DFT-r2SCAN predicts that Ti4SiN2S [P-6m2] has a Si-site Vzz of -7.70 ×10²¹ V/m², an asymmetry parameter η of the Si EFG tensor of 0.00, a N-site Vzz of 0.04 ×10²¹ V/m², a S-site Vzz of 3.48 ×10²¹ V/m², an asymmetry parameter η of the S EFG tensor of 0.00 and a S NQCC (absolute value) of 5.85 MHz.
r2SCAN+rVV10 gives ZnGaAlTe2Se2 [C2, no. 5] a Te-site Vzz of -25.7 ×10²¹ V/m², an asymmetry parameter η of the Te EFG tensor of 0.74, a Se-site Vzz of -18.9 ×10²¹ V/m² and an asymmetry parameter η of the Se EFG tensor of 0.47.
r2SCAN+rVV10 predicts that Y3CTe2 [Immm, no. 71] has a C-site Vzz of 2.44 ×10²¹ V/m², an asymmetry parameter η of the C EFG tensor of 0.08, a Te-site Vzz of 9.09 ×10²¹ V/m² and an asymmetry parameter η of the Te EFG tensor of 0.32.
DFT-r2SCAN predicts that HfZr6Zn2 [P-1, no. 2] has a Hf-site Vzz of 7.84 ×10²¹ V/m², an asymmetry parameter η of the Hf EFG tensor of 0.90, a Hf NQCC (absolute value) of 639 MHz, a highest nuclear quadrupole resonance frequency of hafnium of 125 MHz, a Zn-site Vzz of 1.27 ×10²¹ V/m² and an asymmetry parameter η of the Zn EFG tensor of 0.33.
r2SCAN+rVV10 gives Hg2CdSe2S [Cmc2_1, no. 36] a Cd-site Vzz of -1.99 ×10²¹ V/m², an asymmetry parameter η of the Cd EFG tensor of 0.95, a Se-site Vzz of -5.61 ×10²¹ V/m², an asymmetry parameter η of the Se EFG tensor of 0.16, a S-site Vzz of 2.30 ×10²¹ V/m² and an asymmetry parameter η of the S EFG tensor of 0.94.
r2SCAN+rVV10 predicts that La8SiP3Cl4 [R-3m] has a Si-site Vzz of 0.91 ×10²¹ V/m², an asymmetry parameter η of the Si EFG tensor of 0.00, a P-site Vzz of 1.28 ×10²¹ V/m² and an asymmetry parameter η of the P EFG tensor of 0.19.
r2SCAN+U gives Ba2Cu2RhF12 [P-1, no. 2] a Ba-site Vzz of -2.56 ×10²¹ V/m², an asymmetry parameter η of the Ba EFG tensor of 0.65, a Ba NQCC (absolute value) of 14.6 MHz, a highest nuclear quadrupole resonance frequency of barium of 7.79 MHz, a Cu-site Vzz of -18.6 ×10²¹ V/m² and an asymmetry parameter η of the Cu EFG tensor of 0.92.
DFT-r2SCAN gives Cu2MgSiSe3S [Cm] a Cu-site Vzz of -1.39 ×10²¹ V/m², an asymmetry parameter η of the Cu EFG tensor of 0.53, a Cu NQCC (absolute value) of 7.37 MHz, a highest nuclear quadrupole resonance frequency of copper of 3.85 MHz, a Mg-site Vzz of 1.17 ×10²¹ V/m² and an asymmetry parameter η of the Mg EFG tensor of 0.25.
r2SCAN+rVV10 predicts that Ba2MnPt3Sb4 [P-4m2, no. 115] has a Ba-site Vzz of 2.52 ×10²¹ V/m², an asymmetry parameter η of the Ba EFG tensor of 0.98, a Ba NQCC (absolute value) of 14.4 MHz, a highest nuclear quadrupole resonance frequency of barium of 8.27 MHz and an asymmetry parameter η of the Mn EFG tensor of 0.00.
DFT-r2SCAN gives YPd7P2 [I4/mmm, no. 139] an Y-site Vzz of -0.63 ×10²¹ V/m², an asymmetry parameter η of the Y EFG tensor of 0.00, a P-site Vzz of 1.33 ×10²¹ V/m² and an asymmetry parameter η of the P EFG tensor of 0.00.
r2SCAN+rVV10 gives AgGaCl4 [I-4] an Ag-site Vzz of 0.86 ×10²¹ V/m², an asymmetry parameter η of the Ag EFG tensor of 0.00, a Ga-site Vzz of 0.72 ×10²¹ V/m², an asymmetry parameter η of the Ga EFG tensor of 0.00, a Ga NQCC (absolute value) of 3.00 MHz and a highest nuclear quadrupole resonance frequency of gallium of 1.50 MHz.
DFT-r2SCAN predicts that CoPdSe4 [P21/c] has a Co-site Vzz of -1.29 ×10²¹ V/m², an asymmetry parameter η of the Co EFG tensor of 0.91, a Co NQCC (absolute value) of 13.1 MHz and a highest nuclear quadrupole resonance frequency of cobalt of 2.56 MHz.
DFT-r2SCAN gives Y2MgRhO6 [R3, no. 146] a Mg-site Vzz of 0.43 ×10²¹ V/m², an asymmetry parameter η of the Mg EFG tensor of 0.34, a Mg NQCC (absolute value) of 2.08 MHz, a highest nuclear quadrupole resonance frequency of magnesium of 0.612 MHz, a Rh-site Vzz of -18.3 ×10²¹ V/m² and an asymmetry parameter η of the Rh EFG tensor of 0.07.
DFT-r2SCAN gives CsH2 [C2/m, no. 12] a Cs-site Vzz of 3.39 ×10²¹ V/m², an asymmetry parameter η of the Cs EFG tensor of 0.00, a Cs NQCC (absolute value) of 0.281 MHz and a highest nuclear quadrupole resonance frequency of cesium of 0.060 MHz.
r2SCAN+rVV10 gives Rb3PrBi2Se6 [C2/m, no. 12] a Bi-site Vzz of -2.42 ×10²¹ V/m², an asymmetry parameter η of the Bi EFG tensor of 0.01, a Bi NQCC (absolute value) of 24.7 MHz and a highest nuclear quadrupole resonance frequency of bismuth of 4.12 MHz.
r2SCAN+rVV10 predicts that Rb2MnCrS4 [Fddd] has a S-site Vzz of -3.57 ×10²¹ V/m², an asymmetry parameter η of the S EFG tensor of 0.85, a S NQCC (absolute value) of 5.98 MHz and a highest nuclear quadrupole resonance frequency of sulfur of 3.34 MHz.
DFT-r2SCAN gives CsHSeO4 [P2_1/c, no. 14] a Cs-site Vzz of -2.25 ×10²¹ V/m², an asymmetry parameter η of the Cs EFG tensor of 0.80, a Cs NQCC (absolute value) of 0.186 MHz, a highest nuclear quadrupole resonance frequency of cesium of 0.037 MHz, a H-site Vzz of 2.40 ×10²¹ V/m² and an asymmetry parameter η of the H EFG tensor of 0.17.
DFT-r2SCAN predicts that Hf2Fe3Sn [P63/mmc] has a Sn-site Vzz of -6.64 ×10²¹ V/m² and an asymmetry parameter η of the Sn EFG tensor of 0.00.
DFT-r2SCAN predicts that CaAuZn [Imm2, no. 44] has a Zn-site Vzz of 3.31 ×10²¹ V/m², an asymmetry parameter η of the Zn EFG tensor of 0.19, a Zn NQCC (absolute value) of 9.75 MHz and a highest nuclear quadrupole resonance frequency of zinc of 2.90 MHz.
DFT-r2SCAN gives 2H-YCuO2 [P63/mmc] an O-site Vzz of 4.63 ×10²¹ V/m², an asymmetry parameter η of the O EFG tensor of 0.00, an O NQCC (absolute value) of 2.86 MHz and a highest nuclear quadrupole resonance frequency of oxygen of 0.859 MHz.
DFT-r2SCAN gives Fe2Al [Cmcm] an Al-site Vzz of 0.37 ×10²¹ V/m², an asymmetry parameter η of the Al EFG tensor of 0.67, an Al NQCC (absolute value) of 1.32 MHz and a highest nuclear quadrupole resonance frequency of aluminum of 0.368 MHz.
r2SCAN+rVV10 gives La2YSb3 [Immm, no. 71] a La-site Vzz of -1.01 ×10²¹ V/m², an asymmetry parameter η of the La EFG tensor of 0.37, a La NQCC (absolute value) of 5.02 MHz, a highest nuclear quadrupole resonance frequency of lanthanum of 1.06 MHz, an Y-site Vzz of 2.02 ×10²¹ V/m² and an asymmetry parameter η of the Y EFG tensor of 0.11.
r2SCAN+rVV10 predicts that CaLaN [P3m1, no. 156] has a Ca-site Vzz of -1.83 ×10²¹ V/m², an asymmetry parameter η of the Ca EFG tensor of 0.00, a Ca NQCC (absolute value) of 1.81 MHz, a highest nuclear quadrupole resonance frequency of calcium of 0.388 MHz, a La-site Vzz of -14.9 ×10²¹ V/m² and an asymmetry parameter η of the La EFG tensor of 0.00.
DFT-r2SCAN gives ZnWO3F2 [Cmcm, no. 63] a Zn-site Vzz of -10.9 ×10²¹ V/m², an asymmetry parameter η of the Zn EFG tensor of 0.53, a Zn NQCC (absolute value) of 32.3 MHz, a highest nuclear quadrupole resonance frequency of zinc of 9.22 MHz, a W-site Vzz of -14.7 ×10²¹ V/m² and an asymmetry parameter η of the W EFG tensor of 0.83.